According to r2SCAN+U, Bi$_2$NiO$_6$ (Pnnm) (at 300 K) has a lattice thermal conductivity within one 100 nm grain (a) of 4.9 W/(m K), a lattice thermal conductivity within one 100 nm grain (b) of 10 W/(m K) and a lattice thermal conductivity within one 100 nm grain (c) of 5.3 W/(m K).
At the r2SCAN+rVV10 level, wurtzite AlSb (P6$_3$mc) (at 300 K) shows a lattice thermal conductivity within one 100 nm grain (a) of 15 W/(m K), a lattice thermal conductivity within one 100 nm grain (b) of 15 W/(m K) and a lattice thermal conductivity within one 100 nm grain (c) of 14 W/(m K).